DFT results

According to r2SCAN meta-GGA, the iron nickel arsenide FeNi12As3 (P4/mmm, tetragonal) has an energy above the hull (EAH) of 59 meV atom⁻¹, a cohesive energy per atom of 4.44 eV atom⁻¹, a total DOS at the Fermi energy of 0.82 per eV per atom, a band-structure Sommerfeld coefficient γ_band of 31.0 mJ/(mol K²) and a crystal density of 9.15 g/cm3.
According to r2SCAN meta-GGA, intermetallic Hf2RhGa3 (P6_3/mmc, hexagonal) has an energy above the hull (EAH) of 47 meV atom⁻¹, a cohesive energy per atom of 5.11 eV atom⁻¹, a total DOS at the Fermi energy of 0.30 per eV per atom, a band-structure Sommerfeld coefficient γ_band of 4.26 mJ/(mol K²), a crystal density of 11.05 g/cm3 and a ΔEf with SOC of -0.658 eV atom⁻¹.
According to r2SCAN meta-GGA, Sc4Nb2Ga3N3 (C2/c) has an energy above the hull (EAH) of 123 meV atom⁻¹, a cohesive energy per atom of 5.56 eV atom⁻¹, a total DOS at the Fermi energy of 0.23 per eV per atom, a band-structure Sommerfeld coefficient γ_band of 6.5 mJ/(mol K²) and a crystal density of 5.66 g/cm3.
Experimentally, Ni2P (hexagonal, P-62m) has a density of 7.33 g/cm³. According to r2SCAN meta-GGA, dinickel phosphide (Ni2P) (Pnma, orthorhombic) has an energy above the hull (EAH) of 55 meV atom⁻¹, a cohesive energy per atom of 4.70 eV atom⁻¹, a total DOS at the Fermi energy of 0.66 per eV per atom, a band-structure Sommerfeld coefficient γ_band of 4.71 mJ/(mol K²) and a crystal density of 7.48 g/cm3.
According to r2SCAN meta-GGA, intermetallic MnPt6In (P4/mmm, tetragonal) has an energy above the hull (EAH) of 5 meV atom⁻¹, a cohesive energy per atom of 5.43 eV atom⁻¹, a total DOS at the Fermi energy of 0.79 per eV per atom, a band-structure Sommerfeld coefficient γ_band of 14.88 mJ/(mol K²), a crystal density of 17.87 g/cm3 and a ΔEf with SOC of -0.440 eV atom⁻¹.
According to r2SCAN meta-GGA, the lanthanum rhodium telluride La3Rh3Te4 (I-43d, cubic) has an energy above the hull (EAH) of 54 meV atom⁻¹, a cohesive energy per atom of 5.00 eV atom⁻¹, a total DOS at the Fermi energy of 1.41 per eV per atom, a band-structure Sommerfeld coefficient γ_band of 33.1 mJ/(mol K²), a crystal density of 8.29 g/cm3 and a ΔEf with SOC of -1.275 eV atom⁻¹.
At the r2SCAN meta-GGA level, the tungsten iron phosphide WFeP (P2_1/m, monoclinic) shows an energy above the hull (EAH) of 46 meV atom⁻¹, a cohesive energy per atom of 5.60 eV atom⁻¹, a total DOS at the Fermi energy of 0.64 per eV per atom, a band-structure Sommerfeld coefficient γ_band of 4.50 mJ/(mol K²), a crystal density of 12.53 g/cm3 and a ΔEf with SOC of -0.244 eV atom⁻¹.
According to r2SCAN meta-GGA, the zirconium gallium carbide Zr3GaC2 (P6_3/mmc, hexagonal) has an energy above the hull (EAH) of 0.0 meV atom⁻¹, a cohesive energy per atom of 6.77 eV atom⁻¹, a total DOS at the Fermi energy of 0.24 per eV per atom, a band-structure Sommerfeld coefficient γ_band of 3.42 mJ/(mol K²) and a crystal density of 6.46 g/cm3.